| Formula | Symmetry | Theory | Result |
|---|---|---|---|
| tetragonal CrPt2 | I4/mmm, No. 139 | rSCAN | volume of the conventional unit cell 87.36 Å³; number of atoms in the cell 6; volume per atom 14.56 Å³ |
| orthorhombic RbNbTeO6 | Ima2, No. 46 | r2SCAN | volume of the conventional unit cell (36 atoms) 545.8 Å³ |